DFT results

Compound & Space group & Case & Functional & Result \\
\hline
Ti$_5$Si$_3$(110) surface & I4/mcm, tetragonal & half a layer of Si termination above 2 Ti and, on the other side, half a layer of Si termination above Ti$_4$Si$_2$ & r2SCAN & mean surface excess energy per unit area 2.29 J m⁻²; average of the principal surface stresses (mean of both faces, tension positive) 1.3 N/m \\
AuBO$_3$ & P2$_1$/c, monoclinic & - & r2SCAN+rVV10 shifted to the HSE06 gap & index of refraction for 589 nm light polarized perpendicular to the bc-plane 1.84; refractive index at 589 nm for light polarized along b 2.51; index of refraction for c-polarized light (589 nm) 2.54 \\
MnAm$_6$Ge$_2$S$_{14}$ & P3, trigonal & - & HSE06 & calculated smallest valence-to-conduction band separation at the same k-point 0.64 eV \\
CoC$_6$O$_2$N$_6$H$_8$ & C2/m, monoclinic & - & r2SCAN+rVV10 & occupation n_3d per Co atom 7.2; occupied Co 3d band center relative to the valence band maximum -2.08 eV; occupation n_2p per C atom 2.2; occupied C 2p band center relative to the valence band maximum -5.60 eV; occupation n_2p per O atom 4.5; occupied O 2p band center relative to the valence band maximum -5.28 eV \\
V$_{12}$AuSi$_3$ & Pmmm, orthorhombic & - & r2SCAN & elastic stiffness constant C$_{11}$ 279 GPa; elastic stiffness constant C$_{12}$ 125 GPa; elastic stiffness constant C$_{13}$ 114 GPa; elastic stiffness constant C$_{22}$ 325 GPa; elastic stiffness constant C$_{23}$ 118 GPa; elastic stiffness constant C$_{33}$ 292 GPa \\
TaP & I4$_1$md, tetragonal & -3.6% uniaxial deformation along [001] & optB88-vdW & elastic strain energy 15.05 meV atom⁻¹; applied uniaxial stress (σ > 0 for tension) -8.582 GPa \\
Sc$_2$ZnAl$_5$ & Pbam, orthorhombic & - & r2SCAN & principal component of the electric field gradient at the scandium site 0.10 ×10²¹ V/m²; scandium electric field gradient (EFG) asymmetry parameter 0.13; magnitude of e²qQ/h at the Sc site 0.550 MHz; frequency of the uppermost Sc NQR line 0.118 MHz; principal component of the electric field gradient at the zinc site 2.74 ×10²¹ V/m²; zinc electric field gradient (EFG) asymmetry parameter 0.04 \\
C21H15BrO & Cc & - & r2SCAN+rVV10 & magnitude of e²qQ/h at the Br site 542 MHz; frequency of the uppermost Br NQR line 271 MHz \\